Q: What does DFT-r2SCAN give for orthorhombic Sr3BaGe2 [Pmc21, No. 26]?
A: The computed band gap is 0.37 eV.

Task: estimate the DFT-HSE06 result for tetragonal CuBaAs [I41md, No. 109].
Answer: computed band gap 0.70 eV

Q: What does DFT-HSE06 give for trigonal K3TlSe2O8 [P-3m1, No. 164]?
A: The computed band gap is 4.80 eV.

Q: What does PBEsol+DMFT give for CoPdAgIn [Pmmm] (+1.5% shear strain between [001] and [010])?
A: The computed band gap is 0.00 eV.

Task: estimate the DFT-HSE06 result for tetragonal gold monobromide [P42/ncm, No. 138].
Answer: computed band gap 2.54 eV

Q: What does DFT-HSE06 give for the (100) surface of In2Ga2AlSb5 [I-4m2] (8.9 Å film)?
A: The computed band gap is 1.16 eV.

Task: estimate the HSEsol result for tetragonal Zn4AgBa5 [P4/mmm, No. 123].
Answer: computed band gap 0.00 eV

Task: estimate the DFT-HSE06 result for tetragonal PuCa3Te4 [P4/mmm, No. 123].
Answer: computed band gap 0.00 eV

Task: estimate the TASK result for orthorhombic AlNbHf2 [Cmcm, No. 63] ([001] axis strained uniaxially by -2%).
Answer: computed band gap 0.00 eV

Q: What does optB88-vdW give for tetragonal AlLaLi2O4 [I-42m, No. 121] (+0.8% biaxial strain parallel to (110))?
A: The computed band gap is 4.50 eV.

Task: estimate the HSE06+D3 result for rhombohedral GeCl3 [R-3, No. 148].
Answer: computed band gap 4.88 eV

Q: What does HSE06+D3 give for BF3 [P-1]?
A: The computed band gap is 10.61 eV.

Task: estimate the HLE17 result for trigonal CrMnS4 [P-3m1, No. 164] (periodic 2/2 multilayer).
Answer: computed band gap 0.00 eV

Q: What does MGGAC give for cubic Al3InAs4 [P-43m, No. 215] ([001] axis strained uniaxially by -0.8%)?
A: The computed band gap is 2.26 eV.

Task: estimate the RS-DDH result for half-Heusler PtTiGe [F-43m, No. 216] (+1.6% biaxial (001) strain at constant perpendicular cell length).
Answer: computed band gap 1.18 eV

Q: What does DFT-r2SCAN give for tetragonal Cu2Ba3O4F2 [I4/mmm, No. 139]?
A: The computed band gap is 0.26 eV.

Task: estimate the DFT-HSE06 result for tetragonal MgCu2SiTe4 [I-42m, No. 121].
Answer: computed band gap 1.57 eV

Q: What does DFT-HSE06 give for Rb4Mg3H10 [Cmce]?
A: The computed band gap is 4.47 eV.

Q: What does r2SCAN+U give for YMoO3 [Pnma]?
A: The computed band gap is 3.16 eV.

Q: What does HSEsol give for trigonal PbSi5C4Ge2 [P3m1, No. 156]?
A: The computed band gap is 0.00 eV.

Q: What does DFT (LDA) give for triclinic Zn2GeSiSb3As [P1, No. 1] (remark: doubtful: the gap is so narrow that the bands may be crossed or inverted)?
A: The computed band gap is 0.13 eV.

Task: estimate the DFT-HSE06 result for hexagonal NiPdV [P-6m2, No. 187].
Answer: computed band gap 0.00 eV

Q: What does r2SCAN+rVV10 give for monoclinic Zn2Cd2TeSe3 [C2, No. 5]?
A: The computed band gap is 1.27 eV.

Q: What does mBEEF give for WC-type zirconium monotelluride?
A: The computed band gap is 0.00 eV.